[r2SCAN with HSE06 band edges] InF3 in R-3c, Zn on In's site (remark: further charges may be stable): emission linewidth at 300 K for electron capture by the 0 charge state = 0.77 eV
[r2SCAN with HSE06 band edges] zuktamrurite (iron diphosphide), substitutional N impurity at the P site: emission linewidth at 300 K for electron capture by the +1 charge state = 0.28 eV
[r2SCAN+rVV10 with HSE06 band edges] stibioclaudetite (SbAsO3) in P2_1/c, substitutional Te impurity at the Sb site: spectral width of the emission at T = 300 K (h⁺ capture, initial q = -1) = 0.58 eV